We ran PET-OMat-S (machine-learned potential) on AgAu2 (Cmcm) and found that its volume of the conventional unit cell (12 atoms) is 214.5 Å³.